According to r2SCAN+rVV10 shifted to the HSE06 gap, CsTlInCl3 [C2/m, no. 12] has a theoretical onset–gap separation (E_onset − E_gap) of 0.26 eV, a direct-transition absorption onset at α = 10 × 10⁴ cm⁻¹ of 2.95 eV, an absorption coefficient at 589 nm from direct transitions of 0.00 per μm and an ideal PCE at 0.5 μm absorber thickness (direct transitions only) of 12.1 %. According to r2SCAN+rVV10 shifted to the HSE06 gap, NaTlTiCl6 [P312, no. 149] has a theoretical onset–gap separation (E_onset − E_gap) of 0.20 eV, a direct-transition absorption onset at α = 10 × 10⁴ cm⁻¹ of 2.95 eV, an absorption coefficient at 589 nm from direct transitions of 0.00 per μm and an ideal PCE at 0.5 μm absorber thickness (direct transitions only) of 9.0 %. At the r2SCAN+rVV10 shifted to the HSE06 gap level, HgIn4Br4 [C2/m, no. 12] shows a theoretical onset–gap separation (E_onset − E_gap) of 0.04 eV and a direct-transition absorption onset at α = 10 × 10⁴ cm⁻¹ of 2.01 eV. According to r2SCAN+rVV10 shifted to the HSE06 gap, YPaS4 [C2/m] has a theoretical onset–gap separation (E_onset − E_gap) of 0.33 eV, a direct-transition absorption onset at α = 10 × 10⁴ cm⁻¹ of 3.22 eV, an absorption coefficient at 589 nm from direct transitions of 0.00 per μm and an ideal PCE at 0.5 μm absorber thickness (direct transitions only) of 6.8 %. At the r2SCAN+rVV10 shifted to the HSE06 gap level, RbScGeTe3 [P21/m, no. 11] shows a theoretical onset–gap separation (E_onset − E_gap) of 0.13 eV, a direct-transition absorption onset at α = 10 × 10⁴ cm⁻¹ of 1.63 eV, an absorption coefficient at 589 nm from direct transitions of 17 per μm and an ideal PCE at 0.5 μm absorber thickness (direct transitions only) of 28.6 %. At the r2SCAN+U shifted to the HSE06 gap level, Na2UV2O6 [C2/m, no. 12] shows a theoretical onset–gap separation (E_onset − E_gap) of 0.06 eV, a direct-transition absorption onset at α = 10 × 10⁴ cm⁻¹ of 1.03 eV and an ideal PCE at 0.5 μm absorber thickness (direct transitions only) of 27.7 %. At the r2SCAN shifted to the HSE06 gap level, Ba3MgRe2N6 [P-3m1] shows a theoretical onset–gap separation (E_onset − E_gap) of 0.77 eV, a direct-transition absorption onset at α = 10 × 10⁴ cm⁻¹ of 3.28 eV, an absorption coefficient at 589 nm from direct transitions of 0.00 per μm and an ideal PCE at 0.5 μm absorber thickness (direct transitions only) of 11.2 %. At the r2SCAN shifted to the HSE06 gap level, Ce6TiSi2S14 [P3] shows a theoretical onset–gap separation (E_onset − E_gap) of 0.12 eV, a direct-transition absorption onset at α = 10 × 10⁴ cm⁻¹ of 1.34 eV, an absorption coefficient at 589 nm from direct transitions of 5.2 per μm and an ideal PCE at 0.5 μm absorber thickness (direct transitions only) of 28.7 %. At the r2SCAN+U shifted to the HSE06 gap level, CuMn2(PO4)3 [P-1, no. 2] shows a theoretical onset–gap separation (E_onset − E_gap) of 0.09 eV, a direct-transition absorption onset at α = 10 × 10⁴ cm⁻¹ of 3.31 eV, an absorption coefficient at 589 nm from direct transitions of 0.00 per μm and an ideal PCE at 0.5 μm absorber thickness (direct transitions only) of 10.8 %. At the r2SCAN shifted to the HSE06 gap level, Na4(O2)F5 [C2/m] shows a theoretical onset–gap separation (E_onset − E_gap) of 0.22 eV, a direct-transition absorption onset at α = 10 × 10⁴ cm⁻¹ of 2.83 eV, an absorption coefficient at 589 nm from direct transitions of 0.060 per μm and an ideal PCE at 0.5 μm absorber thickness (direct transitions only) of 11.7 %. According to r2SCAN+rVV10 shifted to the HSE06 gap, Sr8P5Cl [I-4] has a theoretical onset–gap separation (E_onset − E_gap) of 0.12 eV, a direct-transition absorption onset at α = 10 × 10⁴ cm⁻¹ of 2.67 eV, an absorption coefficient at 589 nm from direct transitions of 0.00 per μm and an ideal PCE at 0.5 μm absorber thickness (direct transitions only) of 16.0 %. According to r2SCAN+U+rVV10 shifted to the HSE06 gap, Na2LiMnBr6 [P1, no. 1] has a theoretical onset–gap separation (E_onset − E_gap) of 0.14 eV, a direct-transition absorption onset at α = 10 × 10⁴ cm⁻¹ of 1.26 eV, an absorption coefficient at 589 nm from direct transitions of 15 per μm and an ideal PCE at 0.5 μm absorber thickness (direct transitions only) of 27.8 %. According to r2SCAN+rVV10 shifted to the HSE06 gap, K2CdZn2Te4 [C2/m, no. 12] has a theoretical onset–gap separation (E_onset − E_gap) of 0.91 eV, a direct-transition absorption onset at α = 10 × 10⁴ cm⁻¹ of 3.20 eV, an absorption coefficient at 589 nm from direct transitions of 0.30 per μm and an ideal PCE at 0.5 μm absorber thickness (direct transitions only) of 10.7 %. According to r2SCAN+rVV10 shifted to the HSE06 gap, Tl3Ce2YSe6 [C2/m, no. 12] has a theoretical onset–gap separation (E_onset − E_gap) of 0.49 eV, a direct-transition absorption onset at α = 10 × 10⁴ cm⁻¹ of 4.34 eV, an absorption coefficient at 589 nm from direct transitions of 0.00 per μm and an ideal PCE at 0.5 μm absorber thickness (direct transitions only) of 6.9 %. According to r2SCAN+rVV10 shifted to the HSE06 gap, C13H14N2O3 [P-1, no. 2] has a theoretical onset–gap separation (E_onset − E_gap) of 0.00 eV, a direct-transition absorption onset at α = 10 × 10⁴ cm⁻¹ of 3.13 eV, an absorption coefficient at 589 nm from direct transitions of 0.00 per μm and an ideal PCE at 0.5 μm absorber thickness (direct transitions only) of 3.3 %. At the r2SCAN shifted to the HSE06 gap level, Fe2CrSe4 [Cm, no. 8] shows a theoretical onset–gap separation (E_onset − E_gap) of 0.12 eV, a direct-transition absorption onset at α = 10 × 10⁴ cm⁻¹ of 1.11 eV, an absorption coefficient at 589 nm from direct transitions of 49 per μm and an ideal PCE at 0.5 μm absorber thickness (direct transitions only) of 23.9 %. At the r2SCAN+rVV10 shifted to the HSE06 gap level, Cs3PaTe8 [I-42m, no. 121] shows a theoretical onset–gap separation (E_onset − E_gap) of 0.15 eV, an absorption coefficient at 589 nm from direct transitions of 9.1 per μm and an ideal PCE at 0.5 μm absorber thickness (direct transitions only) of 25.9 %. According to r2SCAN shifted to the HSE06 gap, ZnGaON [Pmc21] has a theoretical onset–gap separation (E_onset − E_gap) of 0.21 eV, a direct-transition absorption onset at α = 10 × 10⁴ cm⁻¹ of 3.46 eV, an absorption coefficient at 589 nm from direct transitions of 1.5 per μm and an ideal PCE at 0.5 μm absorber thickness (direct transitions only) of 18.7 %. At the r2SCAN shifted to the HSE06 gap level, Na2LiUS4 [P2/m, no. 10] shows a theoretical onset–gap separation (E_onset − E_gap) of 0.45 eV, a direct-transition absorption onset at α = 10 × 10⁴ cm⁻¹ of 3.34 eV, an absorption coefficient at 589 nm from direct transitions of 0.00 per μm and an ideal PCE at 0.5 μm absorber thickness (direct transitions only) of 6.5 %. At the r2SCAN+rVV10 shifted to the HSE06 gap level, K2Cu2PdBr6 [C2/m, no. 12] shows a theoretical onset–gap separation (E_onset − E_gap) of 0.18 eV, a direct-transition absorption onset at α = 10 × 10⁴ cm⁻¹ of 2.06 eV and an ideal PCE at 0.5 μm absorber thickness (direct transitions only) of 22.9 %. At the r2SCAN shifted to the HSE06 gap level, KAg2PtF8 [P-1, no. 2] shows a theoretical onset–gap separation (E_onset − E_gap) of 0.03 eV, a direct-transition absorption onset at α = 10 × 10⁴ cm⁻¹ of 1.36 eV and an ideal PCE at 0.5 μm absorber thickness (direct transitions only) of 28.7 %. At the r2SCAN shifted to the HSE06 gap level, RhPuF6 [R-3] shows a theoretical onset–gap separation (E_onset − E_gap) of 0.01 eV, a direct-transition absorption onset at α = 10 × 10⁴ cm⁻¹ of 2.60 eV, an absorption coefficient at 589 nm from direct transitions of 0.00 per μm and an ideal PCE at 0.5 μm absorber thickness (direct transitions only) of 11.6 %. According to r2SCAN shifted to the HSE06 gap, Ti2Pd2GaSb [I-42d, no. 122] has a theoretical onset–gap separation (E_onset − E_gap) of 0.31 eV, a direct-transition absorption onset at α = 10 × 10⁴ cm⁻¹ of 1.48 eV, an absorption coefficient at 589 nm from direct transitions of 75 per μm and an ideal PCE at 0.5 μm absorber thickness (direct transitions only) of 21.0 %. According to r2SCAN+rVV10 shifted to the HSE06 gap, K2SrCd2S4 [C2/m] has a theoretical onset–gap separation (E_onset − E_gap) of 0.23 eV, a direct-transition absorption onset at α = 10 × 10⁴ cm⁻¹ of 3.96 eV, an absorption coefficient at 589 nm from direct transitions of 0.00 per μm and an ideal PCE at 0.5 μm absorber thickness (direct transitions only) of 7.1 %.